HSE06+D3 gives Br4 Pd4 Te3 (space group P-1) a volume of the unit cell (Z = 2) of 558.8 Å³ and a volume per atom of 25.40 Å³.

DFT (PBEsol) predicts that Ge1 O5 Y2 (space group C2/c) has a volume of the unit cell of 891.1 Å³ and a number of atoms in the cell of 64.

DFT (PBEsol) gives Ba2 Li2 S2 Se3 Zr1 (space group C2/m) a volume of the unit cell of 486.0 Å³ and a number of formula units Z of 2.

r2SCAN meta-GGA predicts that Y4RuIr2 (space group R-3m) has a volume of the unit cell (hexagonal axes, 21 atoms) of 468.9 Å³.

r2SCAN meta-GGA gives Cl6 Fe1 Mg1 (space group R-3) a volume of the unit cell (hexagonal axes, Z = 3) of 520.7 Å³ and a volume per atom of 21.70 Å³.

r2SCAN meta-GGA predicts that LaY3Ga4 (space group P4/mmm) has a volume of the unit cell (8 atoms) of 189.9 Å³ and a volume per atom of 23.74 Å³.

r2SCAN+rVV10 predicts that Bi2 Se5 Si1 (space group P21/c) has a volume of the unit cell (64 atoms) of 1881 Å³.

DFT-LDA predicts that Al1 Mn1 Si1 (space group I4mm) has a volume of the unit cell of 68.88 Å³ and a number of atoms in the cell of 6.